With r2SCAN meta-GGA, we obtain for TaMn2Al5 (I4/mmm) a magnetisation of 0.51 T and a spin polarisation at Fermi level of -19 %.
With r2SCAN meta-GGA, we obtain for C36 TaCo2 a magnetisation of 0.99 T and a spin polarisation at Fermi level of 19 %.
Calculations on SrY3V4O16 (P-4m2) with r2SCAN meta-GGA yield a magnetisation of 0.035 T and a spin polarisation at Fermi level of -96 %.
Calculations on CrNi14Ga (P4/mmm) with r2SCAN meta-GGA yield a magnetisation of 0.35 T and a spin polarisation at Fermi level of -70 %.
Calculations on Y2ZnMnO6 (P2_1/c) with r2SCAN+U yield a magnetisation of 0.32 T.
With r2SCAN+U, we obtain for Ga-1212 Sr2EuCu2GaO7 a magnetisation of 0.41 T.
Calculations on Sr2VO(AsO4)2 (Cc) with r2SCAN+U yield a magnetisation of 0.064 T.
With r2SCAN meta-GGA, we obtain for BaCe2FeS5 (I4/mcm) a magnetisation of 0.33 T.